- K3Mo10O30 (C2/m): AM05 unit cell volume 1271 Å³, number of atoms in the cell 86, volume per atom 14.78 Å³
- cubic WTl2Cl6 (#225): DFT-PBEsol unit cell volume 904.8 Å³, number of formula units Z 4, volume per atom 25.13 Å³
- tetragonal In3Au4Mn (#139): MACE-MPA-0 (machine-learned potential) unit cell volume 315.7 Å³, number of formula units Z 2
- rhombohedral Ni2MnLa (#166): DFT-r2SCAN unit cell volume (hexagonal axes) 221.3 Å³, number of formula units Z 3
- rock salt ScP: DFT-PBEsol unit cell volume (8 atoms) 144.7 Å³, volume per atom 18.09 Å³
- CaLa2Ag5Au (Amm2): DFT-r2SCAN unit cell volume 438.9 Å³, number of formula units Z 2
- monoclinic InTlNaCl3 (#11): r²SCAN+rVV10 unit cell volume 326.2 Å³, number of atoms in the cell 12, volume per atom 27.18 Å³
- GeSn7 (P-43m): PW91 unit cell volume 281.2 Å³, number of formula units Z 1
- orthorhombic Rb2As3 (#69): PET-OMat-S (machine-learned potential) unit cell volume (40 atoms) 1498 Å³, volume per atom 37.45 Å³
- monoclinic WZrBi2O8 (#5): DFT-PBEsol unit cell volume 317.7 Å³, number of formula units Z 2
- orthorhombic HgMgSe2 (#31): DFT-PBEsol unit cell volume 202.3 Å³, number of formula units Z 2
- monoclinic Ta2Te2O11 (#14): DFT-r2SCAN unit cell volume 705.0 Å³, number of atoms in the cell 60
- NiTiGe half-Heusler: DFT-r2SCAN unit cell volume 177.5 Å³, number of formula units Z 4, volume per atom 14.79 Å³
- orthorhombic Sc4Te3Se (#65): DFT-PBEsol unit cell volume 372.0 Å³, number of atoms in the cell 16
- rhombohedral FeRbF6 (#148): DFT-PBEsol unit cell volume (hexagonal axes, 24 atoms) 366.6 Å³
- orthorhombic PdSeS (#29): DFT-r2SCAN unit cell volume 259.4 Å³, number of formula units Z 4
- orthorhombic Ga3Fe5Si2 (#63): DFT-r2SCAN unit cell volume (Z = 4) 526.8 Å³, volume per atom 13.17 Å³
- trigonal Ga2NAs (#156): DFT-HSE06 unit cell volume (8 atoms) 133.4 Å³
- monoclinic Sr2GeNAs (#11): DFT-PBEsol unit cell volume 230.0 Å³, number of formula units Z 2, volume per atom 23.00 Å³
- tetragonal AgRbSe (#129): DFT-PBEsol unit cell volume 162.3 Å³, number of formula units Z 2, volume per atom 27.04 Å³
- Ti4SeTe7 (Pm): rev-vdW-DF2 unit cell volume 321.5 Å³, number of formula units Z 1
- tetragonal HfCu4Te4 (#121): DFT-r2SCAN unit cell volume (Z = 2) 443.3 Å³
- trigonal Mg3Sb2 (#164): PBE+D3(BJ) unit cell volume (5 atoms) 126.2 Å³, volume per atom 25.24 Å³
- orthorhombic IrThGe (#62): DFT-r2SCAN unit cell volume (12 atoms) 246.7 Å³, volume per atom 20.56 Å³
- Au3SnSb (P21/m): r²SCAN+rVV10 unit cell volume 238.9 Å³, number of formula units Z 2, volume per atom 23.89 Å³
- TiCu4 (Pnma): PET-MAD-S 1.6 (machine-learned potential) unit cell volume 247.3 Å³, number of atoms in the cell 20, volume per atom 12.36 Å³
- monoclinic CoLiO2 (#12): DFT-r2SCAN unit cell volume 317.6 Å³, number of formula units Z 10
- rhombohedral Bi2ZnSe4 (#160): optB88-vdW unit cell volume (hexagonal axes) 644.0 Å³, number of formula units Z 3
- Mo2WZrS6Te2 (Cm): r²SCAN+D3(BJ) unit cell volume (24 atoms) 500.2 Å³
- BP (Fm-3m): PET-MAD-S 1.6 (machine-learned potential) unit cell volume (8 atoms) 77.21 Å³
- tetragonal InFeGdO4 (#107): PET-OMat-S (machine-learned potential) unit cell volume (Z = 2) 182.5 Å³, volume per atom 13.03 Å³
- mixed-valence perovskite AuCsBr3: r²SCAN+rVV10 unit cell volume 664.4 Å³, number of formula units Z 4